{"formula": "tetragonal Ag2HgGeSe4", "sg": "I-42m", "xc": "the RPA on the bulk modulus (on r2SCAN's orbitals)", "bulk modulus by the RPA [GPa]": 56}
{"formula": "rhombohedral titanium tantalum nitride Ti2Ta2N3", "sg": "R-3m", "xc": "the RPA on the bulk modulus (on r2SCAN's orbitals)", "bulk modulus by the RPA [GPa]": 287}